SrFeO2Cl (space group C2/m) by r2SCAN+U shifted to the HSE06 gap => absorption threshold for vertical transitions at α = 1 μm⁻¹ 3.66 eV, computed absorption onset energy minus bandgap 0.00 eV, absorption threshold for vertical transitions at α = 10 μm⁻¹ 3.89 eV, absorption coefficient at 589 nm from direct transitions 0.00 per μm, theoretical maximum power conversion efficiency of a 0.5 μm thick solar cell from direct absorption 0.6 %